DFT results

## tetragonal KPb2Br5 in I4/mcm, no. 140
r2SCAN shifted to the HSE06 gap + SOC results
long-wavelength limit of the optical refractive index n∞: 2.25
electronic dielectric constant: 5.07
real refractive index (589 nm): 2.39
zero-frequency electronic birefringence Δn(0): 0.067
optical birefringence at 589 nm: 0.081
reciprocal dispersive power: 11
measured: KPb2Br5 (monoclinic, P21/c): refractive index = 2.189 (at 630 nm, least principal value)

## ScOI in C2/m
r2SCAN+D3(BJ) results
average volume per atom: 22.3 Å³/atom

## tetragonal MnFe2Ni in P4/mmm, no. 123, (001) in-plane biaxial strain of -1.6%
r2SCAN results
calculated energy band gap: 0.00 eV

## monoclinic Na5Ti2S6 in C2/c, no. 15
r2SCAN results
μ_Ti: 0.37 μB

## MgSeO4 in Cmcm
r2SCAN+U+rVV10 results
density ρ: 3.90 g/cm^3

## hexagonal Sb2Te in P-3m1, no. 164, -0.8% [1-100] uniaxial strain
HSE06+D3(BJ) results
DOS within ~0.2 eV of EF: 0.076 states/eV per atom
strain energy Es: 0.344 meV/atom
applied uniaxial stress (σ > 0 for tension): -0.413 GPa

## monoclinic Ba4PdCu in P2/m, no. 10
r2SCAN+rVV10 results
stiffness coefficient c11: 15.6 GPa
stiffness coefficient c12: 9.1 GPa
stiffness coefficient c13: 7.9 GPa
stiffness coefficient c22: 25.0 GPa
stiffness coefficient c23: 8.7 GPa
stiffness coefficient c33: 25.1 GPa

## tetragonal MnAgIn2Te4 in I-42m, no. 121
LDA results
magnetic moment per atom: 0.51 μ_B/atom

## LaTcO5 in Cmcm
r2SCAN results
B0: 49 GPa

## monoclinic C10H18N2S2 in C2/c, no. 15
r2SCAN+rVV10 results
VB1–VB2 splitting: 0.00 eV

## Ca2La3Pd4 in P21/c
r2SCAN results
enthalpy of formation: -0.71 eV per atom

## orthorhombic NiBi3 in Pnma, no. 62
r2SCAN+rVV10 results
Ni 3d PDOS at EF (states/eV/Ni atom): 0.47
Bi 6s PDOS at EF (states/eV/Bi atom): 0.029
Bi 6p PDOS at EF (states/eV/Bi atom): 0.40

## Ca2CrNbO6 in P21/c, Cr 2p3/2 core level
HSE06 results
binding energy relative to the valence band maximum: 573.44 eV

## diamond-cubic Ge in Fd-3m, interstitial W
r2SCAN with HSE06 band edges results
donor level (+/0) above Ev: 0.36 eV
donor level (+/0) below Ec: 0.40 eV

## tetragonal BiIn2Te4 in P4/nnc, no. 126
HSE06 + SOC results
σ/τ (undoped, 600 K): 0.00015 ×10¹⁸ per Ω m s
σ/τ (undoped, 900 K): 0.0085 ×10¹⁸ per Ω m s

## monoclinic CsHSO4
HSE06 results
calculated energy band gap: 7.44 eV